Computed values

[DFT (LDA)] SnTlCsF₆ (space group P3m1, No. 156) (remark: doubtful: it relaxed to a cell whose proportions differ from the given one's by over 8%): unit-cell volume (9 atoms) = 149.3 Å³